Simulation summary

| formula | symmetry | functional | result |
|---|---|---|---|
| BaBiF | P4/nmm | r2SCAN+rVV10 | lowest principal plasma energy 0.46 eV; ratio of the two largest principal plasma energies (smaller/larger) 1; solar-weighted absorptance of a planar surface 36 %; visible light transmittance of a film 200 nm thick 1 %; −ε′/ε″ (555 nm) 0.81; R at 555 nm 61 % |
| Sc3SiTe2 | C2/m | r2SCAN | lowest principal plasma energy 2.77 eV; ratio of the two largest principal plasma energies (smaller/larger) 0.99; solar-weighted absorptance of a planar surface 60 %; visible light transmittance of a film 10 nm thick 38 %; −ε′/ε″ (633 nm) 0.00; R at 633 nm 41 % |